Cr4OF11 in P1; r²SCAN+U; ⟨V_Bader⟩(Cr) 7.3 Å³; ⟨V_Bader⟩(O) 13.3 Å³; ⟨V_Bader⟩(F) 12.7 Å³
LaCm4N5 in I4; r2SCAN; ⟨V_Bader⟩(La) 18.9 Å³; ⟨V_Bader⟩(Cm) 18.1 Å³; ⟨V_Bader⟩(N) 14.9 Å³
MnCo3 in P4/mmm; r2SCAN; ⟨V_Bader⟩(Mn) 11.1 Å³; ⟨V_Bader⟩(Co) 11.8 Å³
Ag3CuF8 in C222; r²SCAN+U; ⟨V_Bader⟩(Ag) 16.5 Å³; ⟨V_Bader⟩(Cu) 9.2 Å³; ⟨V_Bader⟩(F) 15.3 Å³
Ti3CuC in Pm-3m; r2SCAN; ⟨V_Bader⟩(Ti) 10.9 Å³; ⟨V_Bader⟩(Cu) 23.6 Å³; ⟨V_Bader⟩(C) 13.6 Å³
HfCuGa2 in P4/mmm; r2SCAN; ⟨V_Bader⟩(Hf) 14.1 Å³; ⟨V_Bader⟩(Cu) 14.9 Å³; ⟨V_Bader⟩(Ga) 16.8 Å³
Y3Ga5S12 in Ia-3d; r2SCAN; ⟨V_Bader⟩(Y) 14.7 Å³; ⟨V_Bader⟩(Ga) 11.7 Å³; ⟨V_Bader⟩(S) 26.4 Å³
W2CrRh9 in P4/mmm; r2SCAN; ⟨V_Bader⟩(W) 12.9 Å³; ⟨V_Bader⟩(Cr) 10.1 Å³; ⟨V_Bader⟩(Rh) 14.6 Å³
Ra3In2Bi4 in C2/m; r²SCAN+rVV10; ⟨V_Bader⟩(Ra) 35.8 Å³; ⟨V_Bader⟩(In) 29.8 Å³; ⟨V_Bader⟩(Bi) 49.7 Å³
Tl3SiTe3 in P-1; r²SCAN+rVV10; ⟨V_Bader⟩(Tl) 31.8 Å³; ⟨V_Bader⟩(Si) 15.5 Å³; ⟨V_Bader⟩(Te) 40.8 Å³
NiIr4ZnGa2 in P4/mmm; r2SCAN; ⟨V_Bader⟩(Ni) 9.4 Å³; ⟨V_Bader⟩(Ir) 17.3 Å³; ⟨V_Bader⟩(Zn) 9.3 Å³; ⟨V_Bader⟩(Ga) 9.6 Å³
L12 Fe3Al in Pm-3m; r2SCAN; ⟨V_Bader⟩(Fe) 13.6 Å³; ⟨V_Bader⟩(Al) 7.6 Å³
Ba2BiAt in R-3m; r²SCAN+rVV10; ⟨V_Bader⟩(Ba) 32.1 Å³; ⟨V_Bader⟩(Bi) 62.9 Å³; ⟨V_Bader⟩(At) 63.0 Å³
Sc3Cu8Ag in P3m1; r2SCAN; ⟨V_Bader⟩(Sc) 11.2 Å³; ⟨V_Bader⟩(Cu) 14.9 Å³; ⟨V_Bader⟩(Ag) 18.9 Å³
MoFePt4 in C2/m; r2SCAN; ⟨V_Bader⟩(Mo) 12.6 Å³; ⟨V_Bader⟩(Fe) 9.9 Å³; ⟨V_Bader⟩(Pt) 16.6 Å³
Y2Fe2Ir3B4 in Fmmm; r2SCAN; ⟨V_Bader⟩(Y) 14.6 Å³; ⟨V_Bader⟩(Fe) 12.2 Å³; ⟨V_Bader⟩(Ir) 19.9 Å³; ⟨V_Bader⟩(B) 8.7 Å³